First-principles data

I-42d SiO2(110) on C2/m Gd3BiO3(001) was studied in r2SCAN+rVV10, where its minimum distance across the interface d_min equals 1.63 Å. the hexagonal Cr2AlC (0001)/cubic ZnS (111)A interface was studied in r2SCAN+rVV10, where its minimum distance across the interface d_min equals 2.35 Å and its interface dipole (ID) equals 1.35 eV. Within r2SCAN+rVV10, the cubic C (111)/cubic Si (111) interface is found to have a minimum distance across the interface d_min of 1.95 Å. Within r2SCAN+rVV10, the cubic CoAl (100)/rock-salt MgO (100) interface is found to have a minimum distance across the interface d_min of 2.02 Å and an interface dipole (ID) of 2.42 eV. the fcc Pd (111)/wurtzite-derived Zn2PN3 (100) interface was studied in r2SCAN+rVV10, where its minimum distance across the interface d_min equals 2.16 Å and its interface dipole (ID) equals 0.938 eV. the cubic CoSi2 (110)/tetragonal HgCdTe2 (112) [zincblende (110)] interface was studied in r2SCAN+rVV10, where its minimum distance across the interface d_min equals 2.44 Å and its interface dipole (ID) equals 0.472 eV. Pm-3m ScAl3(110) on Cmcm NaAlF4(010) was studied in r2SCAN+rVV10, where its minimum distance across the interface d_min equals 2.31 Å and its interface dipole (ID) equals 1.61 eV. the orthorhombic TiGe2 (001)/cubic CsAu (110) interface was studied in r2SCAN+rVV10, where its minimum distance across the interface d_min equals 2.69 Å and its interface dipole (ID) equals 1.90 eV. the orthorhombic Zn2SnO4 (001) [spinel (100)]/tetragonal MgF2 (110) interface was studied in r2SCAN+rVV10, where its minimum distance across the interface d_min equals 2.04 Å. the trigonal SiO2 (10-10)/rhombohedral Al2O3 (01-12) interface was studied in r2SCAN+rVV10, where its minimum distance across the interface d_min equals 1.64 Å. Fm-3m Al(100) on Fm-3m MgO(100) was studied in r2SCAN+rVV10, where its minimum distance across the interface d_min equals 1.85 Å and its interface dipole (ID) equals 1.26 eV. Within r2SCAN+rVV10, the tetragonal CrO2 (110)/cubic PbS (100) interface is found to have a minimum distance across the interface d_min of 2.30 Å and an interface dipole (ID) of 1.41 eV. Within r2SCAN+rVV10, the orthorhombic MoP2 (010)/orthorhombic PtO2 (110) interface is found to have a minimum distance across the interface d_min of 1.59 Å and an interface dipole (ID) of -2.10 eV. Within r2SCAN+rVV10, the tetragonal Hf2Ge (101)/tetragonal CaHCl (001) interface is found to have a minimum distance across the interface d_min of 2.63 Å and an interface dipole (ID) of 0.63 eV. Within r2SCAN+rVV10, the tetragonal Ni2B (101)/trigonal La2O3 (0001) interface is found to have a minimum distance across the interface d_min of 1.95 Å and an interface dipole (ID) of 1.47 eV. Within r2SCAN+rVV10, P3121 GeO2(10-11) on Pnma P2O5(100) is found to have a minimum distance across the interface d_min of 1.55 Å. Within r2SCAN+rVV10, the orthorhombic Co2Si (001)/rhombohedral Fe2O3 (01-12) interface is found to have a minimum distance across the interface d_min of 1.69 Å. Within r2SCAN+rVV10, the sulvanite-type Cu3VSe4 (110)/tetragonal Ga2AsP (112) [zincblende (110)] interface is found to have a minimum distance across the interface d_min of 2.19 Å. Within r2SCAN+rVV10, the rock-salt NdTe (100)/cubic Sc2O3 (100) interface is found to have a minimum distance across the interface d_min of 2.22 Å and an interface dipole (ID) of 0.07 eV. Within r2SCAN+rVV10, the bcc Mo (111)/orthorhombic Sr3P4 (010) interface is found to have a minimum distance across the interface d_min of 2.37 Å and an interface dipole (ID) of 1.34 eV. Within r2SCAN+rVV10, the hexagonal Sr (0001)/hexagonal perovskite Ba5Nb4O15 (0001) interface is found to have a minimum distance across the interface d_min of 2.28 Å and an interface dipole (ID) of 0.37 eV. Within r2SCAN+rVV10, the tetragonal ZrS (001)/cubic Y2O3 (110) interface is found to have a minimum distance across the interface d_min of 2.05 Å and an interface dipole (ID) of 1.19 eV. Within r2SCAN+rVV10, the Td-TaIrTe4 (001)/tetragonal AlGaAs2 (100) [zincblende (110)] interface is found to have a minimum distance across the interface d_min of 3.26 Å and an interface dipole (ID) of -0.15 eV. Within r2SCAN+rVV10, Ccce AuSn4(010) on F-43m ErAuSn(100) is found to have a minimum distance across the interface d_min of 2.88 Å and an interface dipole (ID) of 0.66 eV.